Calculated properties

formula  space group  case  functional  result
Cd$_4$GeSe$_6$  Cc  substitutional antimony impurity at the selenium site ($\mathrm{Sb_{Se}}$) (site 1 of 6), 1 in 24  r²SCAN  lattice constant a 13.14 Å; unit-cell parameter b 7.452 Å; cell length c 13.08 Å; average bond length at the dopant site (3 nearest neighbors) 2.775 Å; relative change in mean atomic volume 0.717 %
Y$_2$MgAl$_3$  P6$_3$/mmc  -  r²SCAN  elastic stiffness constant C$_{11}$ 144 GPa; elastic stiffness constant C$_{12}$ 32.2 GPa; elastic stiffness constant C$_{13}$ 43.4 GPa; elastic stiffness constant C$_{33}$ 119 GPa; elastic stiffness constant C$_{44}$ 51.6 GPa
BiHgO$_3$  R3  -  r²SCAN  bulk modulus B 98 GPa
CuSb2S4  Fd-3m  -  HSE  calculated band-gap energy (incl. SOC) 0.00 eV